Task: estimate the r2SCAN+rVV10 result for ZrNBr (Pmmn).
Answer: entropy of lattice vibrations at 50 K 11.1 J/(mol K), entropy of lattice vibrations at 100 K 28.8 J/(mol K), entropy of lattice vibrations at 200 K 59.1 J/(mol K), entropy of lattice vibrations at 298 K 81.9 J/(mol K), entropy of lattice vibrations at 600 K 128.7 J/(mol K) and entropy of lattice vibrations at 1000 K 165.3 J/(mol K)

Q: What does DFT (r2SCAN) give for Al1 Fe1 Gd3 S7 (P6₃, hexagonal)?
A: The entropy of lattice vibrations at 50 K is 41 J/(mol K), the entropy of lattice vibrations at 100 K is 122 J/(mol K), the entropy of lattice vibrations at 200 K is 266 J/(mol K), the entropy of lattice vibrations at 298 K is 371 J/(mol K), the entropy of lattice vibrations at 600 K is 569 J/(mol K) and the entropy of lattice vibrations at 1000 K is 719 J/(mol K).